r2SCAN+U run on MgPdV2O6 (space group No. 12) finished: unit cell volume = 1034 Å³, number of atoms in the cell = 80
r2SCAN run on ScZr2In (space group P4/mmm) finished: unit cell volume (4 atoms) = 89.84 Å³
non-SCC DFTB (tight binding) run on SiO2 (space group No. 82) (remark: doubtful) finished: unit cell volume (Z = 8) = 357.2 Å³
HSE06 run on Ge2SiN4 (space group No. 122) finished: unit cell volume = 296.6 Å³, number of formula units Z = 4
MACE-MPA-0 (machine-learned potential) run on Sn2SO5 (space group No. 12) finished: unit cell volume = 502.0 Å³, number of formula units Z = 4, volume per atom = 15.69 Å³
SOGGA run on Hg2OTe (space group Cm) finished: unit cell volume (Z = 4) = 374.1 Å³
PET-OMAD-S (machine-learned potential) run on rhombohedral perovskite KNbO3 finished: unit cell volume (hexagonal axes) = 193.0 Å³, number of formula units Z = 3
revTPSS run on AgAsSe2 (space group No. 166) finished: unit cell volume (hexagonal axes, 12 atoms) = 252.2 Å³